When Cu₄PtCo₃ in P2/m, monoclinic is calculated with r2SCAN, the d_min(Pt–first shell) is 2.579 angstrom and the largest Pt–ligand distance in the first coordination shell is 2.642 angstrom.